Computed values

According to r2SCAN, ordered Ba$_{0.5}$Sr$_{0.5}$V$_{2}$N$_{4}$ (P$\bar{3}$1m) (T = 300 K) has a median speed (heat carriers along the best direction) of 2.2 km/s and a median lifetime (heat carriers along the best direction) of 12 ps.
According to r2SCAN, Sr$_{2}$CuCrO$_{3}$S (P4/nmm) (T = 300 K) has a median speed (heat carriers along the worst direction) of 3.1 km/s and a median lifetime (heat carriers along the worst direction) of 22 ps.
At the r2SCAN+rVV10 level, CsEuSiS$_{4}$ (P2$_{1}$2$_{1}$2$_{1}$) (T = 600 K) shows a median speed (heat carriers along the best direction) of 1.3 km/s and a median lifetime (heat carriers along the best direction) of 4.8 ps.
According to r2SCAN+rVV10, Zr2Br3Cl3 (P-62m) (at 300 K) has a median speed (heat carriers along the worst direction) of 0.96 km/s and a median lifetime (heat carriers along the worst direction) of 10 ps.
At the r2SCAN level, La$_{3}$WO$_{6}$Cl$_{3}$ (P6$_{3}$/m) (T = 600 K) shows a median speed (heat carriers along the best direction) of 2.0 km/s and a median lifetime (heat carriers along the best direction) of 2.8 ps.
According to r2SCAN+U+rVV10, LiCrBr4 (P2/m) (at 300 K) has a median speed (heat carriers along the best direction) of 1.7 km/s and a median lifetime (heat carriers along the best direction) of 6.5 ps.
According to r2SCAN, Na$_{2}$Si$_{2}$O$_{5}$ (P2$_{1}$/c) (T = 300 K) has a median speed (heat carriers along the best direction) of 2.6 km/s and a median lifetime (heat carriers along the best direction) of 4.2 ps.
According to r2SCAN, SrSi(BO3)2 (R-3) (at 300 K) has a median speed (heat carriers along the worst direction) of 3.1 km/s and a median lifetime (heat carriers along the worst direction) of 19 ps.
According to r2SCAN+U, Ni$_{5}$O$_{8}$ (C2/m) (T = 300 K) has a median speed (heat carriers along the best direction) of 3.4 km/s and a median lifetime (heat carriers along the best direction) of 25 ps.
According to r2SCAN, IrO2 (P42/mnm) (at 300 K) has a median speed (heat carriers along the best direction) of 3.0 km/s and a median lifetime (heat carriers along the best direction) of 48 ps.
According to r2SCAN, CsGa$_{3}$(SeO$_{3}$)$_{2}$F$_{6}$ (P6$_{3}$mc) (T = 300 K) has a median speed (heat carriers along the best direction) of 1.6 km/s and a median lifetime (heat carriers along the best direction) of 14 ps.
At the r2SCAN+rVV10 level, P$_2$S$_7$U (Fddd) (at 300 K) shows a median speed (heat carriers along the worst direction) of 1.1 km/s and a median lifetime (heat carriers along the worst direction) of 22 ps.
According to r2SCAN, SrRuO$_{3}$ (P2$_{1}$/m) (T = 600 K) has a median speed (heat carriers along the best direction) of 2.6 km/s and a median lifetime (heat carriers along the best direction) of 2.5 ps.
At the r2SCAN level, KAuO$_{2}$ (Pmmm) (T = 300 K) shows a median speed (heat carriers along the best direction) of 4.2 km/s and a median lifetime (heat carriers along the best direction) of 4.8 ps.
At the r2SCAN level, α-Na$_{2}$PtO$_{3}$ (T = 300 K) shows a median speed (heat carriers along the worst direction) of 1.7 km/s and a median lifetime (heat carriers along the worst direction) of 16 ps.
At the r2SCAN level, BaMnPtO$_{6}$ (P312) (T = 600 K) shows a median speed (heat carriers along the worst direction) of 1.5 km/s and a median lifetime (heat carriers along the worst direction) of 6.8 ps.
At the r2SCAN+rVV10 level, Sn3Se4 (R-3m) (at 300 K) shows a median speed (heat carriers along the best direction) of 1.3 km/s and a median lifetime (heat carriers along the best direction) of 7.9 ps.
At the r2SCAN level, Au$_{3}$ScO$_{6}$ (P$\bar{1}$) (T = 300 K) shows a median speed (heat carriers along the best direction) of 2.5 km/s and a median lifetime (heat carriers along the best direction) of 15 ps.
According to r2SCAN+rVV10, MnSnSe$_{4}$ (P2/m) (T = 300 K) has a median speed (heat carriers along the worst direction) of 1.2 km/s and a median lifetime (heat carriers along the worst direction) of 53 ps.
At the r2SCAN level, CsLuW$_{2}$O$_{8}$ (P2/c) (T = 600 K) shows a median speed (heat carriers along the best direction) of 1.6 km/s and a median lifetime (heat carriers along the best direction) of 1.2 ps.
At the r2SCAN+U level, MnCrSb2O8 (Cmmm) (at 600 K) shows a median speed (heat carriers along the best direction) of 3.4 km/s and a median lifetime (heat carriers along the best direction) of 3.0 ps.
According to r2SCAN+rVV10, IrTe6I3 (R-3c) (at 300 K) has a median speed (heat carriers along the worst direction) of 0.80 km/s and a median lifetime (heat carriers along the worst direction) of 24 ps.
At the r2SCAN level, SrAc$_{2}$H$_{4}$S$_{2}$ (I4/mmm) (T = 300 K) shows a median speed (heat carriers along the worst direction) of 1.7 km/s and a median lifetime (heat carriers along the worst direction) of 54 ps.
At the r2SCAN level, V$_{8}$N (P4$_{2}$/mnm) (T = 300 K) shows a median speed (heat carriers along the best direction) of 2.0 km/s and a median lifetime (heat carriers along the best direction) of 21 ps.
At the r2SCAN level, Cs$_{2}$Al$_{2}$O(AsO$_{4}$)$_{2}$ (P$\bar{1}$) (T = 300 K) shows a median speed (heat carriers along the best direction) of 1.5 km/s and a median lifetime (heat carriers along the best direction) of 2.7 ps.
At the r2SCAN+rVV10 level, ZrGeTeSe$_{3}$ (Cmc2$_{1}$) (T = 600 K) shows a median speed (heat carriers along the worst direction) of 1.3 km/s and a median lifetime (heat carriers along the worst direction) of 35 ps.
At the r2SCAN+rVV10 level, 2H-SnS2 (P-3m1) (at 300 K) shows a median speed (heat carriers along the worst direction) of 1.5 km/s and a median lifetime (heat carriers along the worst direction) of 80 ps.
At the r2SCAN+rVV10 level, 2H-MoS2 (P63/mmc) (at 600 K) shows a median speed (heat carriers along the worst direction) of 1.7 km/s and a median lifetime (heat carriers along the worst direction) of 48 ps.
At the r2SCAN+rVV10 level, Sr2Ca2Bi2O (I4/mmm) (at 300 K) shows a median speed (heat carriers along the best direction) of 1.9 km/s and a median lifetime (heat carriers along the best direction) of 12 ps.
According to r2SCAN+rVV10, TaO2I (Cmcm) (at 600 K) has a median speed (heat carriers along the worst direction) of 1.4 km/s and a median lifetime (heat carriers along the worst direction) of 54 ps.
At the r2SCAN+U level, CaCrP$_{2}$O$_{7}$ (P$\bar{1}$) (T = 300 K) shows a median speed (heat carriers along the worst direction) of 1.8 km/s and a median lifetime (heat carriers along the worst direction) of 2.6 ps.
At the r2SCAN+rVV10 level, RhSeF (P3m1) (T = 300 K) shows a median speed (heat carriers along the best direction) of 2.4 km/s and a median lifetime (heat carriers along the best direction) of 12 ps.